With r2SCAN, we obtain for tetragonal Ag8 Zn1 (I4/mmm, no. 139) a cell volume of 306.0 Å³ and a number of atoms in the cell of 18.
With r2SCAN, we obtain for monoclinic As1 Cd3 Cr8 In1 S12 Se3 (Pm, no. 6) a cell volume (28 atoms) of 566.4 Å³.